First-principles data

With DFT-r2SCAN, we obtain for Ca2MgN in R-3m a DOS at EF of 0.31 per eV per atom.